DFT results

Compound; Symmetry; Functional; Remark; Result
Ba2MnCd3As4; P2_1/m; r2SCAN+rVV10; -; "conventional cell volume 531.6 Å³; number of atoms in the cell 20"
V2Mn3; Fmmm; PET-OMat-S (machine-learned potential); -; "conventional cell volume 234.2 Å³; number of atoms in the cell 20"
Cs2CdP2O7; Pnma; r²SCAN; -; conventional cell volume (48 atoms) 908.2 Å³
Ag2MnGeTe4; I-42m; GGA-PBEsol; not the ground state; "conventional cell volume 392.7 Å³; number of formula units Z 2"
ErZnGe; P6_3/mmc; r²SCAN; -; "conventional cell volume 233.8 Å³; number of formula units Z 4; volume per atom 19.48 Å³"
GaIn3N2Sb2; Pm; r²SCAN; -; "conventional cell volume 170.0 Å³; number of formula units Z 1; volume per atom 21.25 Å³"
rocksalt CdTe; Fm-3m; revPBE; -; conventional cell volume (Z = 4) 236.3 Å³
V3AlC; Cmcm; r²SCAN; -; conventional cell volume (20 atoms) 243.6 Å³
IrFeBi2O8; Cmmm; SevenNet-l3i5 (machine-learned potential); -; "conventional cell volume (24 atoms) 323.4 Å³; volume per atom 13.47 Å³"
PdAgNiSn2; P3m1; r²SCAN; -; "conventional cell volume (Z = 1) 91.64 Å³; volume per atom 18.33 Å³"
Li2SrSn2Te4; R-3m; r²SCAN; -; "conventional cell volume (hexagonal axes) 835.1 Å³; number of atoms in the cell 27"
rocksalt LuS; -; GGA-PBE; -; conventional cell volume (Z = 4) 155.3 Å³